{"compound": "CuZnGa", "space_group": "P-62m", "method": "r2SCAN", "unit cell volume (9 atoms) [Å³]": 124.6}